DFT results

With r2SCAN+rVV10, we obtain for RaPbBr₄ in P4/mmm a magnetic moment of 0.00 μB per formula unit.
Calculations on Fe₂CrO₄ (chromium ferrite) in Imma with r2SCAN+U yield a total magnetic moment of 2.00 μB/formula unit.
With r²SCAN, we obtain for PbDyCuSe3 in Pnma (remark: 4f moments left out) a net magnetic moment per formula unit of 0.00 μB.
With LDA, we obtain for Tl₂MnSnTe₄ in I-42m a net magnetic moment of 0.00 μB per formula unit.
With GGA-PBE, we obtain for KSbCrO₃ in Imm2 (remark: another spin order may be lower) a magnetic moment of 2.98 μB/formula unit.
With rev-vdW-DF2, we obtain for AuTeBr₇ in P1 a magnetic moment of 0.00 μB/formula unit.
With r²SCAN, we obtain for Mn₃SbTe₂ in Cm (remark: the magnetic order is undecided) a net moment of 0.00 μB/formula unit.
Calculations on CeAu2Cd in Fm-3m with GGA-PBEsol (remark: doubtful) yield a total spin moment of 0.42 μB per formula unit.
Calculations on CaZr₂O₂N₂ in Cmc2₁ with rev-vdW-DF2 yield a total magnetic moment of 0.00 μB per formula unit.
With HSE, we obtain for NaBiO3 in R3c a net magnetic moment of 0.00 μB per formula unit.
Calculations on NdBiSbO₄Cl in I4/mmm with PBEsol+SOC (remark: another spin order may be lower) yield a net moment of 2.88 μB/formula unit.
Calculations on Al2BiSb in I-42d with r2SCAN+rVV10 yield a net magnetic moment per formula unit of 0.00 μB.